{"formula": "Pd2Rb3O6", "sg": "R-3", "xc": "DFT-r2SCAN", "magnetic moment [μB/atom]": 0.09}
{"formula": "Ba2SrCa3Te6", "sg": "C2/m", "xc": "HSE06 + SOC", "Seebeck coefficient S (undoped, DOS scattering, 900 K) [μV K⁻¹]": -102}
{"formula": "ZnAu4Ba2Ge3", "sg": "P-4m2", "xc": "DFT-r2SCAN", "DOS at the Fermi level (SOC included) [per eV per atom]": 0.39}
{"formula": "W4Nb2C3Si3", "sg": "P3m1", "xc": "r²SCAN+SOC", "volume [Å³/atom]": 12.9}
{"formula": "FeCo2Pt", "sg": "I4/mmm", "xc": "DFT-r2SCAN", "interband imaginary permittivity ε″ at 0.5 eV": 68, "interband imaginary permittivity ε″ at 0.75 eV": 44, "interband imaginary permittivity ε″ at 1 eV": 32, "interband imaginary permittivity ε″ at 1.25 eV": 31, "interband imaginary permittivity ε″ at 1.5 eV": 32, "interband imaginary permittivity ε″ at 2 eV": 26}
{"formula": "La2Pt4CuSn3", "sg": "P-4m2", "xc": "DFT-r2SCAN", "average Bader charge of La [e]": 1.67, "average Bader charge of Pt [e]": -1.24, "average Bader charge of Cu [e]": 0.09, "average Bader charge of Sn [e]": 0.50}
{"formula": "PuPmK2Te4", "sg": "P2/m", "xc": "r²SCAN+rVV10 shifted to the HSE06 gap", "static refractive index n(0)": 2.44, "clamped-ion dielectric permittivity ε(∞)": 5.94, "589 nm refractive index": 2.75, "Δn(λ → ∞)": 0.217, "Δn at 589 nm": 0.432, "direct absorption edge (α = 1 μm⁻¹) [eV]": 2.00}
{"formula": "Cr", "sg": "Im-3m", "xc": "revPBE", "length of lattice vector a [Å]": 2.894, "measured": "a = 2.88 Å (bulk)"}
{"formula": "Ga2Rh3Ca", "sg": "P6/mmm", "xc": "DFT-HSE06", "lowest Γ-point phonon frequency excluding acoustic modes (imaginary reported as negative) [cm-1]": 45.52}
{"formula": "SnSe2 (0001) (P-3m1)/KMgF3 (100) (Pm-3m) heterojunction", "xc": "r²SCAN+rVV10 with HSE06 band edges", "VBO (SnSe2 − KMgF3) [eV]": 2.91, "CBO (SnSe2 − KMgF3) [eV]": -5.62}
{"formula": "C7H5BrO2", "sg": "P2_1/c", "xc": "r²SCAN+rVV10", "zz component of the Br electric-field-gradient tensor in its principal axis system [×10²¹ V/m²]": 73.5, "Br-site field-gradient asymmetry parameter": 0.11, "magnitude of the Br quadrupole coupling constant [MHz]": 549, "highest zero-field quadrupole resonance frequency of the Br nuclei [MHz]": 275}
{"formula": "C17H17ClN2O3", "sg": "P-1", "case": "Cl vacancy, chemical potentials set by the host's decomposition products", "xc": "r²SCAN+rVV10 with HSE06 band edges", "remark": "Its formation energy is below zero at every Fermi level, so either the crystal takes up this defect in bulk, or a competing phase that would limit it isn't listed", "defect formation energy at mid-gap [eV]": -0.62}
{"formula": "BaLaMg2", "sg": "Pmm2", "xc": "DFT-r2SCAN", "volume [Å³/atom]": 35.2}
{"formula": "Rh2Te", "sg": "P-62m", "xc": "DFT-r2SCAN", "wavelength of the dip in R(λ) [nm]": 600, "R at the reflectance dip [%]": 50}
{"formula": "BaBi3Fe3TiO12", "sg": "R3", "xc": "r²SCAN+U", "formation energy from the elements [eV/atom]": -1.99}
{"formula": "HfAc2Rb2Se6", "sg": "C2/m", "xc": "r²SCAN+rVV10", "average QTAIM atomic volume of Rb [Å3]": 30.0, "average QTAIM atomic volume of Ac [Å3]": 26.0, "average QTAIM atomic volume of Hf [Å3]": 13.7, "average QTAIM atomic volume of Se [Å3]": 40.7}
{"formula": "AuMg3Ba", "sg": "Pm-3m", "xc": "DFT-r2SCAN", "Fermi-level density of states [per eV per atom]": 0.27}
{"formula": "MgRb2Se2", "sg": "Ibam", "xc": "r²SCAN+rVV10", "DOS effective mass m_d* of the conduction band [m_0]": 0.27, "effective conduction band density of states (300 K) [cm⁻³]": 3.6e+18, "E_CB2 − E_CB1 [eV]": 1.58, "hole effective mass [m_0]": 1.9, "hole density-of-states effective mass [m_0]": 2.1, "valence-band effective DOS at 300 K [cm⁻³]": 7.6e+19}
{"formula": "GaSi7Te2", "sg": "Cmc21", "xc": "r²SCAN+D4", "formation energy from the elements [eV/atom]": -0.05}
{"formula": "Ru2MnAs", "sg": "Fm-3m", "xc": "DFT-HSE06", "bulk modulus K [GPa]": 227}
{"formula": "half-Heusler BiNiGd", "xc": "r²SCAN and HSE06", "single-crystal elastic constant C11 [GPa]": 180, "single-crystal elastic constant C12 [GPa]": 38.0, "single-crystal elastic constant C44 [GPa]": 41.8}
{"formula": "C11H16ClN5O2", "sg": "Cc", "xc": "DFT-HSE06", "computed direct band gap [eV]": 4.81, "computed electronic band gap E_g with SOC included [eV]": 4.81}
{"formula": "BaAgCuBr5", "sg": "C2/c", "xc": "r²SCAN+rVV10", "formation energy from the elements [eV/atom]": -1.16}
{"formula": "Bi2Se3 (0001) (R-3m)/GaSb (111)A (F-43m) heterojunction", "xc": "r²SCAN+rVV10 with HSE06 band edges", "VBO (Bi2Se3 − GaSb) [eV]": -0.42}
{"formula": "IrMg5", "sg": "C2/m", "xc": "DFT-r2SCAN", "interband imaginary permittivity ε″ at 0.5 eV": 43, "interband imaginary permittivity ε″ at 0.75 eV": 49, "interband imaginary permittivity ε″ at 1 eV": 48, "interband imaginary permittivity ε″ at 1.25 eV": 41, "interband imaginary permittivity ε″ at 1.5 eV": 30, "interband imaginary permittivity ε″ at 2 eV": 17}
{"formula": "1L PdSe2 contacted by Ti3C2Cl2", "xc": "r²SCAN+rVV10 with HSE06 band edges", "remark": "this method failed a lab check: a barrier's change between two contacts, against spectra", "electron barrier height [eV]": 0.909, "hole barrier height [eV]": 1.336}
{"formula": "Na2PdF6", "sg": "P321", "xc": "DFT-r2SCAN", "average Bader charge of Na [e]": 0.91, "average Bader charge of Pd [e]": 1.90, "average Bader charge of F [e]": -0.62}
{"formula": "Ba2AlSnTe5", "sg": "Cmc21", "xc": "r²SCAN+rVV10", "formation energy from the elements [eV/atom]": -1.16}
{"formula": "MnPaF6", "sg": "R-3", "xc": "r²SCAN+U", "volume [Å³/atom]": 19.1}
{"formula": "amorphous HfO2", "case": "Cr on Hf's site, mean over sites", "xc": "DFT-r2SCAN", "remark": "the same calculation in HSE06 failed its lab check; a learned potential made the glass", "transition level ε(+1/0) measured from the VBM [eV]": 1.07, "transition level ε(0/-1) measured from the VBM [eV]": 1.58, "transition level ε(-1/-2) measured from the VBM [eV]": 3.35, "transition level ε(+2/0) measured from the VBM [eV]": 0.71, "transition level ε(+1/-1) measured from the VBM [eV]": 1.33}
{"formula": "olivine Fe2GeS4", "case": "300 K", "xc": "DFT-r2SCAN", "size of cubic forces relative to harmonic forces in per cent for classical thermal motion": 19, "percent 4-phonon contribution to τ⁻¹ of heat-carrying phonons": 7, "100 × κ_C/(κ_P + κ_C)": 12}
{"formula": "NiPdZnGa", "sg": "P4mm", "xc": "DFT-r2SCAN", "reflectivity (450 nm) [%]": 39, "reflectivity (550 nm) [%]": 47, "reflectivity (633 nm) [%]": 55, "reflectivity (650 nm) [%]": 56}